DFT results

Formula  Symmetry  Method  Energy above hull [meV/atom]  Cohesive energy [eV/atom]  Density [g/cm³]
CuAgPO₄  No. 61  r2SCAN  6  4.57  5.24